{"compound": "antimony thiophosphate", "space_group": "C222_1", "system": "(110) surface plane, slab thickness = 5.4 Å", "method": "SevenNet-l3i5+D3(BJ) (machine-learned potential)", "specific surface energy [J/m²]": 0.11}
{"compound": "In2Mg3S6", "space_group": "R3", "system": "(10-10) surface plane", "method": "r²SCAN+rVV10", "specific surface energy [J/m²]": 0.68}
{"compound": "HgCu2SiSe4", "space_group": "Pmn2_1", "system": "(010) surface plane, 2 Se termination above 2 Cu", "method": "r²SCAN", "specific surface energy [J/m²]": 0.18}
{"compound": "Ti3Se4", "space_group": "C2/m", "system": "(110) surface plane, Se termination above Ti and Se", "method": "r²SCAN", "specific surface energy [J/m²]": 0.74}